First-principles data

Within r2SCAN meta-GGA, AuAlO₂ (space group Pna2₁) is found to have a cell volume V of 248.2 Å³ and a number of formula units Z of 4.
Within HSE06 hybrid DFT, ordered GaTe₀.₂₅S₀.₇₅ (space group P6₃/mmc) is found to have a unit cell volume (32 atoms) of 864.3 Å³.
ordered ZnS₀.₅Se₀.₅ (space group I4̄2d) was studied in DFT-LDA, where its conventional cell volume equals 328.3 Å³, its number of atoms in the cell equals 16 and its volume per atom equals 20.52 Å³.
LaCuO₃ (space group Ama2) was studied in revPBE0, where its unit cell volume (Z = 4) equals 281.3 Å³.
GeSnS₃Se (space group Pm) was studied in HSE06+D3(BJ), where its volume of the unit cell equals 125.4 Å³ and its number of formula units Z equals 1.
fcc Ti was studied in EAM (force field), where its volume of the unit cell equals 71.72 Å³ and its number of atoms in the cell equals 4.
Within DFT (PBEsol), NbCoAl₅ (space group P4/mmm) is found to have a volume of the conventional unit cell of 105.7 Å³ and a number of atoms in the cell of 7.
TlMgYCl₆ (space group P312) was studied in PET-OMat-S (machine-learned potential), where its unit cell volume (9 atoms) equals 283.3 Å³ and its volume per atom equals 31.48 Å³.
WNiAl₃ (space group I4mm) was studied in DFT (PBE), where its unit-cell volume equals 142.2 Å³, its number of formula units Z equals 2 and its volume per atom equals 14.22 Å³.
Te24O49 (space group P1) was studied in r2SCAN+rVV10, where its volume of the conventional unit cell equals 1097 Å³, its number of formula units Z equals 1 and its volume per atom equals 15.03 Å³.
Within PET-OMat-S (machine-learned potential), Ti3Pd5 (space group P4/mmm) is found to have a unit-cell volume of 125.4 Å³ and a number of formula units Z of 1.
Within r2SCAN+rVV10, ZrSeTe (space group P3̄m1) is found to have a cell volume V (Z = 2) of 170.3 Å³ and a volume per atom of 28.38 Å³.